First-principles data

Compound	Space group	System	Method	Remark	Result
intermetallic Y₃NiZn₂Al₃	P6̄2m	-	MACE-MPA-0 (machine-learned potential)	-	V/N 20 Å³ per atom
Y₂TaRuSi₂ (yttrium tantalum ruthenium silicide)	P4̄m2	-	r2SCAN	-	Y 4d partial density of states at the Fermi level per eV per Y atom 0.53; Ta 5d partial density of states at the Fermi level per eV per Ta atom 0.74; Ru 4d partial density of states at the Fermi level per eV per Ru atom 0.78; Si 3p partial density of states at the Fermi level per eV per Si atom 0.20
Sc₃CrAl₃Ge₂ (scandium chromium aluminum germanide)	P6̄2m	-	r2SCAN	-	Vzz(Sc) 0.52 ×10²¹ V/m²; EFG asymmetry (Sc) 0.71; abs(CQ) for Sc 2.77 MHz; max. NQR freq. (Sc) 0.563 MHz; Vzz(Cr) -2.43 ×10²¹ V/m²; EFG asymmetry (Cr) 0.13
fcc Au(110) on a cubic In₂O₃(110) substrate	-	-	r²SCAN+rVV10 with HSE06 band edges	this method failed a lab check: a barrier's change between two metals on one substrate	barrier height ΦBn 0.175 eV; barrier height ΦBp 2.43 eV
MgCu₂GeSe₄	I4̄2m	H interstitial	r²SCAN+rVV10, against HSE06's band edges	-	ΔE_form(H_i, q = +1) at the VBM 1.11 eV
CsCdAsSe3	P21/c	-	r²SCAN+rVV10	-	electron occupation of the 4p subshell per arsenic atom 3.0; electron occupation of the 4p subshell per selenium atom 4.8; DOS-weighted average of E − E_VBM over occupied Se 4p states -1.76 eV
C₁₀H₆I₂	Cc	-	r²SCAN+rVV10	-	K/G 2.93; longitudinal sound velocity vL 2.52 km/s; vt 1.22 km/s; mean sound speed 1.37 km/s; Debye temperature (ΘD) 172 K; minimum phonon thermal conductivity 0.49 W/m-K
intermetallic La₂Co₇	P6₃/mmc	-	r2SCAN	-	La 5d partial density of states at the Fermi level per eV per La atom 0.39; La 4f partial density of states at the Fermi level per eV per La atom 0.098; Co 3d partial density of states at the Fermi level per eV per Co atom 1.01